First-principles data

BiScTe3 (R3m, no. 160) was studied in vdW-DF-cx, where its magnetic moment equals 0.00 μB/atom.
CrFe2GaC (P4/mmm, no. 123) was studied in DFT (r2SCAN), where its magnetic moment equals 1.30 μB/atom.
Within DFT (r2SCAN), Mn3PaO6 (P1, no. 1) (remark: the magnetic order is undecided) is found to have a magnetic moment of 0.60 μB/atom.
BaIrPtO6 (P312, no. 149) was studied in DFT (LDA), where its magnetic moment equals 0.26 μB/atom.
ZnAl2SnO6 (R3, no. 146) was studied in r2SCAN+rVV10, where its magnetic moment equals 0.00 μB/atom.
ZrSi3 (Pmma, no. 51) was studied in DFT (r2SCAN), where its magnetic moment equals 0.00 μB/atom.
Nd3ThN4 (Cmmm) was studied in DFT (r2SCAN) (remark: 4f moments left out), where its magnetic moment equals 0.00 μB/atom.
Within hybrid DFT (HSE06), Sc4ZrTaCo6 (I4/mmm, no. 139) is found to have a magnetic moment of 0.28 μB/atom.
Co2NiGe (P4/mmm, no. 123) was studied in DFT (r2SCAN), where its magnetic moment equals 0.00 μB/atom.
Ca2NpF8 (I4/mmm, no. 139) was studied in DFT (r2SCAN), where its magnetic moment equals 0.27 μB/atom.
Within DFT (r2SCAN), LaFeB4 (Pbam) (remark: the magnetic order is undecided) is found to have a magnetic moment of 0.00 μB/atom.
Within DFT (r2SCAN), PaCF (C2/m, no. 12) is found to have a magnetic moment of 0.00 μB/atom.
Within DFT (r2SCAN), Ra2RuF8 (C2/m, no. 12) is found to have a magnetic moment of 0.00 μB/atom.
Within DFT (r2SCAN), CrPd5 (P-62m, no. 189) is found to have a magnetic moment of 0.00 μB/atom.
Mn5PdCo6 (Cmmm, no. 65) was studied in DFT-PBEsol, where its magnetic moment equals 1.72 μB/atom.
Within r2SCAN+rVV10, ZnPt3O8 (R-3m) is found to have a magnetic moment of 0.17 μB/atom.